DFT results

When La$_{2}$Pt$_{2}$GeAs [No. 187] is calculated with r2SCAN meta-GGA, the volume is 22.8 Å³ per atom.

We ran r2SCAN meta-GGA on HfRuRhGe [No. 119] and found that its volume is 15.2 Å³ per atom.

When TaVCo2 [P21/m] is calculated with MACE-MPA-0 (machine-learned potential), the volume is 13.1 Å³ per atom.

When PaN [Fm-3m] is calculated with r2SCAN meta-GGA, the volume is 15.1 Å³ per atom.